{"compound": "BeAl2SiC3", "space_group": "R3m", "method": "r²SCAN", "magnetic moment per formula unit [μB]": 0.00}
{"compound": "Li6Tc3N6HF2", "space_group": "P6_3/mmc", "method": "HSE06", "magnetic moment per formula unit [μB]": 0.00}
{"compound": "La2C", "space_group": "R-3m", "method": "r²SCAN", "magnetic moment per formula unit [μB]": 0.00}
{"compound": "MoBr3", "space_group": "Pmmn", "method": "revTPSS", "remark": "it relaxed far from the starting structure; in its own antiferromagnetic order", "magnetic moment per formula unit [μB]": 0.00}
{"compound": "RbPaSe3", "space_group": "Pm-3m", "method": "r²SCAN", "magnetic moment per formula unit [μB]": 0.00}
{"compound": "Co7NiSi16", "space_group": "Fm-3m", "method": "r²SCAN", "magnetic moment per formula unit [μB]": 0.00}
{"compound": "MnCoB", "space_group": "Pmma", "method": "r²SCAN", "magnetic moment per formula unit [μB]": 3.95}
{"compound": "HfTi2C3", "space_group": "Immm", "method": "r²SCAN", "magnetic moment per formula unit [μB]": 0.00}